We ran r²SCAN+rVV10 on ZrLi$_{2}$Br$_{6}$ (P$\bar{3}$1m) and found that its unit cell volume (9 atoms) is 239.3 Å³ and its volume per atom is 26.59 Å³. We ran DFT-PBEsol on Al$_{2}$Fe$_{3}$Si$_{4}$ (Cmcm) and found that its unit cell volume (Z = 4) is 438.1 Å³.